We ran DFT-r2SCAN on ScCo3Si2 in P6/mmm and found that its formation energy relative to the convex hull is 32 meV atom⁻¹, its atomization energy per atom is 5.16 eV per atom, its density of states at the Fermi level is 0.41 per eV per atom, its unrenormalized Sommerfeld coefficient γ_0 is 5.82 mJ/(mol K²) and its ρ_calc is 6.12 g/cm^3.

When Co1 Cu1 Mg1 in Imma is calculated with DFT-r2SCAN, the formation energy relative to the convex hull is 101 meV atom⁻¹, the atomization energy per atom is 3.42 eV per atom, the density of states at the Fermi level is 0.53 per eV per atom, the unrenormalized Sommerfeld coefficient γ_0 is 3.78 mJ/(mol K²) and the ρ_calc is 5.91 g/cm^3.

We ran DFT-r2SCAN on Pd3 Sb2 Se2 in C2/m and found that its formation energy relative to the convex hull is 80 meV atom⁻¹, its atomization energy per atom is 3.56 eV per atom, its density of states at the Fermi level is 0.28 per eV per atom, its unrenormalized Sommerfeld coefficient γ_0 is 4.62 mJ/(mol K²), its ρ_calc is 8.06 g/cm^3 and its energy of formation including the spin-orbit interaction is -0.352 eV per atom.

We ran DFT-r2SCAN on RhPtZn6 in Fmmm and found that its formation energy relative to the convex hull is 98 meV atom⁻¹, its atomization energy per atom is 2.81 eV per atom, its density of states at the Fermi level is 0.32 per eV per atom, its unrenormalized Sommerfeld coefficient γ_0 is 6.00 mJ/(mol K²), its ρ_calc is 10.28 g/cm^3 and its energy of formation including the spin-orbit interaction is -0.306 eV per atom.

We ran DFT-r2SCAN on Pt1 Rh1 Ta1 Ti1 in I-4m2 and found that its formation energy relative to the convex hull is 107 meV atom⁻¹, its atomization energy per atom is 6.61 eV per atom, its density of states at the Fermi level is 0.62 per eV per atom, its unrenormalized Sommerfeld coefficient γ_0 is 5.84 mJ/(mol K²), its ρ_calc is 14.1 g/cm^3 and its energy of formation including the spin-orbit interaction is -0.674 eV per atom.

When HfTi2NiCu2Al3 in Amm2 is calculated with DFT-r2SCAN, the formation energy relative to the convex hull is 34 meV atom⁻¹, the atomization energy per atom is 4.79 eV per atom, the density of states at the Fermi level is 0.42 per eV per atom, the unrenormalized Sommerfeld coefficient γ_0 is 8.91 mJ/(mol K²), the ρ_calc is 6.70 g/cm^3 and the energy of formation including the spin-orbit interaction is -0.458 eV per atom.

When Ag3 Ga1 Mg1 Zn1 in P21/m is calculated with DFT-r2SCAN, the formation energy relative to the convex hull is 52 meV atom⁻¹, the atomization energy per atom is 2.49 eV per atom, the density of states at the Fermi level is 0.25 per eV per atom, the unrenormalized Sommerfeld coefficient γ_0 is 3.48 mJ/(mol K²) and the ρ_calc is 7.86 g/cm^3.

We ran DFT-r2SCAN on Ca2 Ni12 P7 in P-6 and found that its formation energy relative to the convex hull is 17 meV atom⁻¹, its atomization energy per atom is 4.70 eV per atom, its density of states at the Fermi level is 0.70 per eV per atom, its unrenormalized Sommerfeld coefficient γ_0 is 34.4 mJ/(mol K²) and its ρ_calc is 6.48 g/cm^3.

When Ni1 Y1 Zn1 in Pmma is calculated with DFT-r2SCAN, the formation energy relative to the convex hull is 15 meV atom⁻¹, the atomization energy per atom is 3.83 eV per atom, the density of states at the Fermi level is 0.62 per eV per atom, the unrenormalized Sommerfeld coefficient γ_0 is 4.41 mJ/(mol K²) and the ρ_calc is 6.60 g/cm^3.

When Fe2RuRh5 in Pbam is calculated with DFT-r2SCAN, the formation energy relative to the convex hull is 75 meV atom⁻¹, the atomization energy per atom is 5.40 eV per atom, the density of states at the Fermi level is 0.91 per eV per atom, the unrenormalized Sommerfeld coefficient γ_0 is 17.12 mJ/(mol K²) and the ρ_calc is 11.25 g/cm^3.

When Sr2CuRuO6 in I4/m is calculated with r2SCAN+U, the formation energy relative to the convex hull is 15 meV atom⁻¹, the density of states at the Fermi level is 0.47 per eV per atom, the unrenormalized Sommerfeld coefficient γ_0 is 11.2 mJ/(mol K²) and the ρ_calc is 5.96 g/cm^3.

We ran DFT-r2SCAN on Ga4 Hf2 Ta3 in P21/c and found that its formation energy relative to the convex hull is 0.0 meV atom⁻¹, its atomization energy per atom is 5.80 eV per atom, its density of states at the Fermi level is 0.48 per eV per atom, its unrenormalized Sommerfeld coefficient γ_0 is 10.26 mJ/(mol K²), its ρ_calc is 12.52 g/cm^3 and its energy of formation including the spin-orbit interaction is -0.476 eV per atom.

When Ga2 Mo1 Zn1 in I4/mmm is calculated with DFT-r2SCAN, the formation energy relative to the convex hull is 2 meV atom⁻¹, the atomization energy per atom is 3.35 eV per atom, the density of states at the Fermi level is 0.09 per eV per atom, the unrenormalized Sommerfeld coefficient γ_0 is 0.84 mJ/(mol K²) and the ρ_calc is 8.57 g/cm^3.

We ran DFT-r2SCAN on Ga8 Ir1 La2 in P4/mmm and found that its formation energy relative to the convex hull is 120 meV atom⁻¹, its atomization energy per atom is 3.97 eV per atom, its density of states at the Fermi level is 0.34 per eV per atom, its unrenormalized Sommerfeld coefficient γ_0 is 8.9 mJ/(mol K²), its ρ_calc is 7.60 g/cm^3 and its energy of formation including the spin-orbit interaction is -0.542 eV per atom.

We ran DFT-r2SCAN on Sr2MgAl7 in P-4m2 and found that its formation energy relative to the convex hull is 0.0 meV atom⁻¹, its atomization energy per atom is 3.29 eV per atom, its density of states at the Fermi level is 0.22 per eV per atom, its unrenormalized Sommerfeld coefficient γ_0 is 5.2 mJ/(mol K²) and its ρ_calc is 2.82 g/cm^3.

When Cu2 In1 La2 Pd5 in P4/mbm is calculated with DFT-r2SCAN, the formation energy relative to the convex hull is 19 meV atom⁻¹, the atomization energy per atom is 4.52 eV per atom, the density of states at the Fermi level is 0.33 per eV per atom, the unrenormalized Sommerfeld coefficient γ_0 is 7.7 mJ/(mol K²) and the ρ_calc is 9.56 g/cm^3.

When plutonium beryllide (PuBe13) in Fm-3c is calculated with DFT-r2SCAN, the formation energy relative to the convex hull is 0.0 meV atom⁻¹, the atomization energy per atom is 3.90 eV per atom, the density of states at the Fermi level is 0.22 per eV per atom, the unrenormalized Sommerfeld coefficient γ_0 is 7.3 mJ/(mol K²), the ρ_calc is 4.48 g/cm^3 and the energy of formation including the spin-orbit interaction is -0.146 eV per atom. In experiments on it, the Sommerfeld coefficient is 220 mJ/(mol K²) (extrapolated from high-temperature C/T vs T^2 fit, above low-temperature anomaly, specific heat), the density is 4.357 g/cm³ (X-ray density) and the formation enthalpy is -36 kcal/mol, or -0.112 eV/atom (298 K).

We ran DFT-r2SCAN on Pd1 Rh1 Sb2 Sr1 in P4/nmm and found that its formation energy relative to the convex hull is 0.0 meV atom⁻¹, its atomization energy per atom is 4.11 eV per atom, its density of states at the Fermi level is 0.48 per eV per atom, its unrenormalized Sommerfeld coefficient γ_0 is 5.60 mJ/(mol K²), its ρ_calc is 7.90 g/cm^3 and its energy of formation including the spin-orbit interaction is -0.819 eV per atom.

We ran DFT-r2SCAN on Ba6 Ca1 Sr5 in Immm and found that its formation energy relative to the convex hull is 2 meV atom⁻¹, its atomization energy per atom is 1.96 eV per atom, its density of states at the Fermi level is 0.56 per eV per atom, its unrenormalized Sommerfeld coefficient γ_0 is 15.8 mJ/(mol K²) and its ρ_calc is 2.97 g/cm^3.

When Bi1 Sn3 Sr2 Zn4 in P-4m2 is calculated with DFT-r2SCAN, the formation energy relative to the convex hull is 56 meV atom⁻¹, the atomization energy per atom is 2.53 eV per atom, the density of states at the Fermi level is 0.22 per eV per atom, the unrenormalized Sommerfeld coefficient γ_0 is 5.1 mJ/(mol K²), the ρ_calc is 6.59 g/cm^3 and the energy of formation including the spin-orbit interaction is -0.367 eV per atom.

We ran DFT-r2SCAN on CaYZnIn in F-43m and found that its formation energy relative to the convex hull is 50 meV atom⁻¹, its atomization energy per atom is 2.98 eV per atom, its density of states at the Fermi level is 0.40 per eV per atom, its unrenormalized Sommerfeld coefficient γ_0 is 3.80 mJ/(mol K²) and its ρ_calc is 5.04 g/cm^3.

We ran DFT-r2SCAN on Au6 Ca1 Zn4 in P-6m2 and found that its formation energy relative to the convex hull is 42 meV atom⁻¹, its atomization energy per atom is 2.95 eV per atom, its density of states at the Fermi level is 0.35 per eV per atom, its unrenormalized Sommerfeld coefficient γ_0 is 9.2 mJ/(mol K²), its ρ_calc is 12.49 g/cm^3 and its energy of formation including the spin-orbit interaction is -0.364 eV per atom.

When Cu2 La3 Zn7 in R-3m is calculated with DFT-r2SCAN, the formation energy relative to the convex hull is 57 meV atom⁻¹, the atomization energy per atom is 2.79 eV per atom, the density of states at the Fermi level is 0.58 per eV per atom, the unrenormalized Sommerfeld coefficient γ_0 is 16.3 mJ/(mol K²) and the ρ_calc is 7.35 g/cm^3.

When Ir1 O8 Pb2 Tl1 in Cmmm is calculated with DFT-r2SCAN, the formation energy relative to the convex hull is 59 meV atom⁻¹, the atomization energy per atom is 3.98 eV per atom, the density of states at the Fermi level is 0.06 per eV per atom, the unrenormalized Sommerfeld coefficient γ_0 is 1.6 mJ/(mol K²), the ρ_calc is 9.73 g/cm^3 and the energy of formation including the spin-orbit interaction is -0.811 eV per atom.